DFT results

[r2SCAN+rVV10 with HSE06 band edges] CsOH·3H2O [P21/c, #14], H_i center, at the allowed chemical potentials that minimize its formation energy: defect formation energy with EF halfway between the VBM and CBM = 0.44 eV